Computed values

We ran PET-MAD-S 1.6 (machine-learned potential) on ordered WGe0.5Sn1.5 [Cm, monoclinic] ([010]–[001] shear strain: +6.75%) and found that its strain energy is 39.01 meV atom⁻¹ and its shear stress component is 10.06 GPa. When CS2Sc4 [Cmmm, orthorhombic] is calculated with r²SCAN, the modulus of elasticity in shear is 65.4 GPa, the elastic modulus is 158 GPa, the Poisson ratio (ν) is 0.21, the ρ is 3.30 g cm⁻³, the inverse volume compressibility is 91.0 GPa and the universal elastic anisotropy index is 0.32. When conduction electrons in black P [Cmce, orthorhombic] is calculated with r2SCAN+SOC (remark: The undoped crystal's own electrons and holes change the coefficient by 10 μV/K or more up to 10¹⁹ per cm³ at 300 K, up to 10¹⁹ at 600 K and up to 10²⁰ at 900 K, and the second set's often at heavier doping and lower temperature too. Those values hang on the gap, and on giving electrons and holes the same relaxation time. r2SCAN can close a real gap. HSE06 gives these bands a gap of 0.41 eV), the absolute Seebeck coefficient S(T = 600 K) at doping level N = 1e+18 cm⁻³ is -28 μV K⁻¹, the absolute Seebeck coefficient S(T = 600 K) at doping level N = 1e+19 cm⁻³ is -101 μV K⁻¹, the absolute Seebeck coefficient S(T = 600 K) at doping level N = 1e+20 cm⁻³ is -154 μV K⁻¹ and the absolute Seebeck coefficient S(T = 600 K) at doping level N = 1e+21 cm⁻³ is -78 μV K⁻¹. We ran r2SCAN+rVV10 on LaNa2NdSe4 [P2/m, monoclinic] and found that its density of states effective mass for electrons is 0.87 m_e, its N_c at 300 K is 2e+19 cm^-3, its ΔE to next CB is 0.04 eV, its m_h* is 1.2 m_e, its density of states effective mass of holes is 3.4 m_e and its effective DOS N_v (T = 300 K) is 1.6e+20 cm^-3. We ran r²SCAN on NbCo3Ga2 [P4/mmm] and found that its g(E_F) is 0.40 per eV per atom. When the Pt(i) defect in a-O66.67Ti33.33 is calculated with HSE06 (remark: this method missed its lab check; a learned potential made the glass; often inside a band), the standard deviation over sites of the vertical charge transition level above the VBM, charge +3 to +4 is 0.35 eV. When Cd2O6SbY [R3, rhombohedral] ([0001]–[11-20] shear strain: +1.5%) is calculated with PBEsol (remark: without LO-TO splitting), the highest-frequency Γ mode without LO–TO splitting is 688 cm-1. We ran r2SCAN+rVV10 and r2SCAN on AgGaSe4Sn [I-4, tetragonal] and found that its α_e is 0.353, its stabilisation energy of the electron polaron is 8.5 meV, its m*_pol (electron) is 0.18 m_e and its binding energy E_pol of a hole polaron is 21 meV.